When Mn1 Ni6 Ta1 in P4/mmm is calculated with TM (remark: doubtful: it includes the strain energy of another functional's geometry), the formation energy is -0.24 eV per atom.